crystal  symmetry  case  method  median free path (heat carriers) [nm]  median speed (heat carriers) [km/s]  median lifetime (heat carriers) [ps]
413 MAX phase AlTi4N3  -  600 K  r²SCAN  22  4.0  6.0
Ca3UO6  R-3  at 600 K  r²SCAN  23  2.7  8.4